DFT results

WReSe4 (P2_1/m, No. 11) by PBE+D3(BJ) → unit cell volume (Z = 2) 242.5 Å³
platinum manganese (P4/mmm, No. 123) by vdW-DF3-opt2 → unit cell volume 28.58 Å³, number of formula units Z 1, volume per atom 14.29 Å³
ZrCoNiSi2 (I-4m2, No. 119) by DFT (PBE) → cell volume (Z = 2) 137.6 Å³
Pb3Hg5S8 (P3m1, No. 156) by r2SCAN meta-GGA → volume of the conventional unit cell 468.7 Å³, number of atoms in the cell 16
Ca2PdCu (Fm-3m, No. 225) by OFR2 → unit cell volume (16 atoms) 340.9 Å³
Co2RhNi3Mg6 (Immm, No. 71) by TM → unit-cell volume 326.1 Å³, number of atoms in the cell 24
V7Si4Se18 (C2/m, No. 12) by r2SCAN+rVV10 → unit cell volume 1278 Å³, number of formula units Z 2, volume per atom 22.03 Å³
TiMg (Pm-3m, No. 221) by DFT (PBEsol) → unit cell volume (Z = 1) 36.75 Å³